Na4GeSe4·14H2O (C2) was studied in r2SCAN+rVV10, where its m*e (∥ layers) equals 0.60 m₀, its m*_DOS (electrons) equals 0.63 m₀, its effective density of states for electrons at T = 300 K equals 1.2e+19 cm^-3, its energy distance from the lowest conduction band to the next equals 1.13 eV, its mh* equals 27 m₀ and its hole mass mh along the layers equals 36 m₀. Hg2IBr3 (Pmm2) was studied in r2SCAN+rVV10, where its m*e (∥ layers) equals 0.23 m₀, its m*_DOS (electrons) equals 0.24 m₀, its effective density of states for electrons at T = 300 K equals 3e+18 cm^-3, its energy distance from the lowest conduction band to the next equals 1.37 eV, its mh* equals 1.3 m₀ and its hole mass mh along the layers equals 0.93 m₀. Within r2SCAN+rVV10, C6H4Cl2CuN2S (P21/m) is found to have a m*e (∥ layers) of 47 m₀, a m*_DOS (electrons) of 16 m₀, an effective density of states for electrons at T = 300 K of 1.6e+21 cm^-3, an energy offset of the next same-spin conduction band of 0.60 eV, a mh* of 2.8 m₀ and a hole mass mh along the layers of 1.9 m₀. Within r2SCAN+rVV10, RuOF2 (Pca2_1) is found to have a m*e (∥ layers) of 2.7 m₀, a m*_DOS (electrons) of 5.2 m₀, an effective density of states for electrons at T = 300 K of 3e+20 cm^-3, an energy offset of the next same-spin conduction band of 0.24 eV, a mh* of 8.9 m₀ and a hole mass mh along the layers of 6.4 m₀. Ag2HfTe3 (P2_1/m) was studied in r2SCAN+rVV10, where its m*e (∥ layers) equals 0.34 m₀, its m*_DOS (electrons) equals 1.4 m₀, its effective density of states for electrons at T = 300 K equals 4e+19 cm^-3, its energy distance from the lowest conduction band to the next equals 0.09 eV, its mh* equals 0.66 m₀ and its hole mass mh along the layers equals 0.45 m₀. GaSeBr (Pmn2_1) was studied in r2SCAN+rVV10, where its m*e (∥ layers) equals 0.27 m₀, its m*_DOS (electrons) equals 0.31 m₀, its effective density of states for electrons at T = 300 K equals 4.4e+18 cm^-3, its energy distance from the lowest conduction band to the next equals 0.55 eV, its mh* equals 1.2 m₀ and its hole mass mh along the layers equals 0.80 m₀.